Simulation summary

Crystal	Space group	Functional	Computed energy band gap [eV]
KMn4P3	#123	HSE	1.10